Computed values

zincblende CdS [F-43m] by GGA-PBEsol → mean linear thermal expansivity at room temperature 3.612 ×10⁻⁶ K⁻¹, overall Grueneisen parameter (T = 300 K) 0.433, heat capacity at constant pressure (300 K) 46.32 J/(mol K), absolute entropy at 298.15 K 72.66 J/(mol K); vs measured: CdS (P63mc): Grüneisen parameter = 0.61 (298 K), standard entropy = 69 J/(mol K) (298 K); CdS (hexagonal, P63mc): linear thermal expansion coefficient = 4 10⁻⁶/K (300 K); CdS (wurtzite, P63mc): heat capacity = 48.6 J/(mol K) (single crystal, 298 K)
hexagonal diamond Si [P6_3/mmc] by GGA-PBE → lowest q = 0 optical phonon frequency ν_opt (minus sign if imaginary) 102.1 cm-1, CTE perpendicular to c at room temperature 2.388 ×10⁻⁶ K⁻¹, linear expansion coefficient α_∥c at room temperature 2.823 ×10⁻⁶ K⁻¹, overall Grueneisen parameter (T = 300 K) 0.412, heat capacity at constant pressure (300 K) 20.10 J/(mol K), absolute entropy at 298.15 K 19.70 J/(mol K); vs measured: Si (Fd-3m): Grüneisen parameter = 0.44 (298 K, heat capacity taken from Debye model, expansion and bulk modulus), heat capacity = 19.9 J/(mol K) (300 K); Si (cubic, Fd-3m): linear thermal expansion coefficient = 2.56 10⁻⁶/K (300 K), standard entropy = 4.5 cal/(mol K); Si (phase not stated): linear thermal expansion coefficient = 2.6 10⁻⁶/K (substrate, simulation input)
NaAg2BiCl6 [R-3], temperature: 300 by PET-OMAD, anharmonic (SCPH), at 300 K (on a structure that the potential relaxed and DFT didn't) → volume at room temperature from SCPH with a machine-learned potential 27.05 Å3/atom, vibrational entropy at room temperature from SCPH with a machine-learning potential 448 J/(mol K)
Re3SnAs6 [R-3m], element: Sn by a learned potential, harmonic, at constant volume, on a structure that the potential relaxed and DFT didn't → harmonic heat capacity at 298 K by a learned potential 232 J/(mol K)